Simulation summary

## Ca$_{2}$Ti$_{3}$O$_{8}$ (space group C2/m, #12), Ti$_\text{i}$
r2SCAN with HSE06 band edges results
remark: further charges may be stable
(4+/3+) thermodynamic transition level above the valence band edge: 3.43 eV
(4+/3+) thermodynamic transition level below the conduction band edge: 0.99 eV